Computed values

Formula & Space group & Method & Result \\
\hline
MgInAs & R-3m & r²SCAN+rVV10 & electrons per atom (filled shells, In 5s) 1.5; band centre from the Fermi level (filled shells, In 5s) -4.51 eV; electrons per atom (filled shells, In 5p) 1.4; electrons per atom (filled shells, As 4s) 1.7; band centre from the Fermi level (filled shells, As 4s) -11.23 eV; electrons per atom (filled shells, As 4p) 4.5 \\
Pd$_6$SbSiSr$_2$ & #12 & r2SCAN & electrons per atom (filled shells, Sb 5p) 3.8; band centre from the Fermi level (filled shells, Sb 5p) -3.32 eV \\
Al$_7$Ga$_6$Y$_4$ & #229 & r2SCAN & electrons per atom (filled shells, Y 4d) 2.4; band centre from the Fermi level (filled shells, Y 4d) -2.57 eV; electrons per atom (filled shells, Ga 4s) 1.1; band centre from the Fermi level (filled shells, Ga 4s) -6.58 eV; electrons per atom (filled shells, Ga 4p) 2.2; band centre from the Fermi level (filled shells, Ga 4p) -3.27 eV \\
Hf$_6$Ir$_5$Mn & #71 & r2SCAN & electrons per atom (filled shells, Hf 5d) 3.0; band centre from the Fermi level (filled shells, Hf 5d) -3.43 eV; electrons per atom (filled shells, Mn 3d) 6.0; band centre from the Fermi level (filled shells, Mn 3d) -1.51 eV; electrons per atom (filled shells, Ir 5d) 8.0; band centre from the Fermi level (filled shells, Ir 5d) -3.61 eV \\
LaCrO4(OH) & P21/c & r2SCAN & electrons per atom (filled shells, O 2p) 4.7; band centre from the valence band top (filled shells, O 2p) -2.06 eV; electrons per atom (filled shells, H 1s) 0.3; band centre from the valence band top (filled shells, H 1s) -4.56 eV \\
Ba$_8$In$_6$O$_{17}$ & #12 & r2SCAN & electrons per atom (filled shells, Ba 5p) 5.9; band centre from the valence band top (filled shells, Ba 5p) -11.04 eV; electrons per atom (filled shells, In 5s) 0.6; band centre from the valence band top (filled shells, In 5s) -4.89 eV; electrons per atom (filled shells, In 5p) 0.8; band centre from the valence band top (filled shells, In 5p) -2.77 eV \\
Ag$_4$CuLa$_5$ & #123 & r2SCAN & electrons per atom (filled shells, La 5d) 2.3; band centre from the Fermi level (filled shells, La 5d) -1.72 eV; electrons per atom (filled shells, La 4f) 0.2; band centre from the Fermi level (filled shells, La 4f) -1.43 eV; electrons per atom (filled shells, Cu 3d) 9.7; band centre from the Fermi level (filled shells, Cu 3d) -2.99 eV \\
C$_6$GdN$_9$ & #63 & r2SCAN & electrons per atom (filled shells, Gd 5d) 1.3; band centre from the valence band top (filled shells, Gd 5d) -4.20 eV; electrons per atom (filled shells, Gd 4f) 7.0; band centre from the valence band top (filled shells, Gd 4f) -3.34 eV; electrons per atom (filled shells, C 2p) 2.1; band centre from the valence band top (filled shells, C 2p) -4.62 eV \\
Bi$_2$In$_3$S$_7$ & #36 & r²SCAN+rVV10 & electrons per atom (filled shells, S 3p) 4.6; band centre from the Fermi level (filled shells, S 3p) -4.08 eV \\
Al$_6$Ba$_2$CuPd & #166 & r2SCAN & electrons per atom (filled shells, Al 3p) 2.4; band centre from the Fermi level (filled shells, Al 3p) -3.00 eV \\
CaCu$_4$Ge$_2$Sr & #187 & r2SCAN & electrons per atom (filled shells, Cu 3d) 9.8; band centre from the Fermi level (filled shells, Cu 3d) -3.47 eV; electrons per atom (filled shells, Ge 4s) 1.6; band centre from the Fermi level (filled shells, Ge 4s) -9.23 eV; electrons per atom (filled shells, Ge 4p) 3.9; band centre from the Fermi level (filled shells, Ge 4p) -3.20 eV \\
LuInF6 & Fm-3m & r2SCAN & electrons per atom (filled shells, Lu 5d) 0.9; band centre from the valence band top (filled shells, Lu 5d) -2.46 eV; electrons per atom (filled shells, Lu 4f) 14; band centre from the valence band top (filled shells, Lu 4f) -0.29 eV; electrons per atom (filled shells, In 5s) 0.4; band centre from the valence band top (filled shells, In 5s) -4.93 eV \\
As$_3$Cr$_2$Cu$_2$O & #129 & r²SCAN+rVV10 & electrons per atom (filled shells, As 4p) 3.6; band centre from the Fermi level (filled shells, As 4p) -3.67 eV; electrons per atom (filled shells, O 2p) 5.0; band centre from the Fermi level (filled shells, O 2p) -6.11 eV \\
RbGaSn2F8 & P-1 & r²SCAN+rVV10 & electrons per atom (filled shells, Sn 5s) 1.7; band centre from the valence band top (filled shells, Sn 5s) -3.37 eV; electrons per atom (filled shells, Sn 5p) 0.9; band centre from the valence band top (filled shells, Sn 5p) -3.68 eV; electrons per atom (filled shells, F 2p) 5.6; band centre from the valence band top (filled shells, F 2p) -4.19 eV \\
Al$_3$C$_3$Ti$_2$W$_4$ & #15 & r2SCAN & electrons per atom (filled shells, Ti 3d) 2.9; band centre from the Fermi level (filled shells, Ti 3d) -2.83 eV; electrons per atom (filled shells, W 5d) 4.9; band centre from the Fermi level (filled shells, W 5d) -3.81 eV; electrons per atom (filled shells, Al 3p) 2.3; band centre from the Fermi level (filled shells, Al 3p) -3.77 eV \\
BeI$_4$Tl$_2$ & #4 & r²SCAN+rVV10 & electrons per atom (filled shells, Tl 6s) 2.0; band centre from the valence band top (filled shells, Tl 6s) -3.97 eV; electrons per atom (filled shells, Tl 6p) 0.9; electrons per atom (filled shells, I 5p) 5.2; band centre from the valence band top (filled shells, I 5p) -1.53 eV \\
NSnY$_2$ & #194 & r2SCAN & electrons per atom (filled shells, Y 4d) 1.8; band centre from the Fermi level (filled shells, Y 4d) -2.59 eV; electrons per atom (filled shells, Sn 5s) 1.5; band centre from the Fermi level (filled shells, Sn 5s) -7.28 eV; electrons per atom (filled shells, Sn 5p) 2.8; band centre from the Fermi level (filled shells, Sn 5p) -2.28 eV \\
C$_5$H$_5$N$_3$O$_4$ & #14 & r²SCAN+rVV10 & electrons per atom (filled shells, N 2p) 2.9; band centre from the valence band top (filled shells, N 2p) -5.83 eV \\
Tl3UPu2Te6 & C2/m & r²SCAN+rVV10 & electrons per atom (filled shells, Pu 6d) 2.1; electrons per atom (filled shells, Pu 5f) 5.4; band centre from the valence band top (filled shells, Pu 5f) -1.13 eV; electrons per atom (filled shells, Te 5s) 1.6; band centre from the valence band top (filled shells, Te 5s) -11.01 eV; electrons per atom (filled shells, Te 5p) 4.3 \\
F$_6$PSb & #6 & r²SCAN+rVV10 & electrons per atom (filled shells, F 2p) 5.6; band centre from the valence band top (filled shells, F 2p) -4.16 eV \\
Cr$_2$EuNaO$_8$ & #119 & r2SCAN & electrons per atom (filled shells, Eu 5d) 1.1; band centre from the valence band top (filled shells, Eu 5d) -2.79 eV; electrons per atom (filled shells, Eu 4f) 6.1; band centre from the valence band top (filled shells, Eu 4f) -0.79 eV; electrons per atom (filled shells, Cr 3d) 3.9; band centre from the valence band top (filled shells, Cr 3d) -3.63 eV \\
Mn2Ir & Pnma & r2SCAN & electrons per atom (filled shells, Mn 3d) 5.6; band centre from the Fermi level (filled shells, Mn 3d) -3.09 eV; electrons per atom (filled shells, Ir 5d) 8.2; band centre from the Fermi level (filled shells, Ir 5d) -3.08 eV \\
BiNaOSr$_2$ & #123 & r²SCAN+rVV10 & electrons per atom (filled shells, Bi 6s) 1.8; band centre from the valence band top (filled shells, Bi 6s) -9.94 eV; electrons per atom (filled shells, Bi 6p) 4.9; band centre from the valence band top (filled shells, Bi 6p) -1.38 eV; electrons per atom (filled shells, O 2p) 5.4; band centre from the valence band top (filled shells, O 2p) -2.98 eV \\
NiO$_3$Sn & #161 & r²SCAN+U & electrons per atom (filled shells, Ni 3d) 8.2; band centre from the valence band top (filled shells, Ni 3d) -2.38 eV; electrons per atom (filled shells, Sn 5s) 0.6; band centre from the valence band top (filled shells, Sn 5s) -6.75 eV; electrons per atom (filled shells, Sn 5p) 0.9; band centre from the valence band top (filled shells, Sn 5p) -4.44 eV \\
InLi$_2$Te$_4$Tl & #82 & r²SCAN+rVV10 & electrons per atom (filled shells, Tl 6s) 1.3; band centre from the valence band top (filled shells, Tl 6s) -6.27 eV; electrons per atom (filled shells, Tl 6p) 1.6; electrons per atom (filled shells, In 5s) 1.1; band centre from the valence band top (filled shells, In 5s) -5.60 eV; electrons per atom (filled shells, In 5p) 1.7 \\
Au$_{11}$BaPt & #12 & r2SCAN & electrons per atom (filled shells, Ba 5p) 6.0; band centre from the Fermi level (filled shells, Ba 5p) -13.37 eV; electrons per atom (filled shells, Pt 5d) 9.2; band centre from the Fermi level (filled shells, Pt 5d) -2.76 eV; electrons per atom (filled shells, Au 5d) 9.8; band centre from the Fermi level (filled shells, Au 5d) -4.17 eV \\
AgCuF$_6$ & #148 & r2SCAN & electrons per atom (filled shells, Ag 4d) 8.8; band centre from the valence band top (filled shells, Ag 4d) -3.54 eV; electrons per atom (filled shells, Cu 3d) 8.7; band centre from the valence band top (filled shells, Cu 3d) -3.46 eV; electrons per atom (filled shells, F 2p) 5.6; band centre from the valence band top (filled shells, F 2p) -2.57 eV \\
Cu$_2$FeO$_6$Sb & #1 & r²SCAN+U & electrons per atom (filled shells, Cu 3d) 9.2; band centre from the valence band top (filled shells, Cu 3d) -3.46 eV; electrons per atom (filled shells, Fe 3d) 5.6; band centre from the valence band top (filled shells, Fe 3d) -6.19 eV; electrons per atom (filled shells, Sb 5s) 0.7; band centre from the valence band top (filled shells, Sb 5s) -8.60 eV \\
Ba$_2$Ge$_3$SnZn$_4$ & #115 & r2SCAN & electrons per atom (filled shells, Sn 5p) 3.4; band centre from the Fermi level (filled shells, Sn 5p) -2.90 eV; electrons per atom (filled shells, Ge 4s) 1.7; band centre from the Fermi level (filled shells, Ge 4s) -8.38 eV; electrons per atom (filled shells, Ge 4p) 3.9; band centre from the Fermi level (filled shells, Ge 4p) -2.54 eV \\
NSn$_2$Sr$_2$ & #11 & r²SCAN+rVV10 & electrons per atom (filled shells, Sn 5s) 1.5; band centre from the Fermi level (filled shells, Sn 5s) -7.42 eV; electrons per atom (filled shells, Sn 5p) 3.0; band centre from the Fermi level (filled shells, Sn 5p) -2.49 eV; electrons per atom (filled shells, N 2p) 4.6; band centre from the Fermi level (filled shells, N 2p) -2.82 eV \\
Y6Cu2In & Immm & r2SCAN & electrons per atom (filled shells, Y 4d) 2.0; band centre from the Fermi level (filled shells, Y 4d) -1.34 eV; electrons per atom (filled shells, Cu 3d) 9.7; band centre from the Fermi level (filled shells, Cu 3d) -3.36 eV; electrons per atom (filled shells, In 5s) 1.2; band centre from the Fermi level (filled shells, In 5s) -5.72 eV \\
Cd$_2$Li$_2$O$_3$ & #12 & r2SCAN & electrons per atom (filled shells, Cd 4d) 9.9; band centre from the valence band top (filled shells, Cd 4d) -7.14 eV; electrons per atom (filled shells, O 2p) 5.3; band centre from the valence band top (filled shells, O 2p) -2.10 eV \\